First-principles data

[r²SCAN+rVV10] KRhTe (P4/nmm): unit cell volume (6 atoms) = 157.9 Å³, volume per atom = 26.31 Å³
[PBEsol] InPrPt4 (F-43m): cell volume = 434.1 Å³, number of formula units Z = 4
[PBEsol] CdZn4Se4Te (R3m): cell volume V (hexagonal axes) = 734.1 Å³, number of formula units Z = 3
[GFN1-xTB (tight binding)] C5Ge7 (R3): volume of the conventional unit cell (hexagonal axes) = 522.4 Å³, number of formula units Z = 3, volume per atom = 14.51 Å³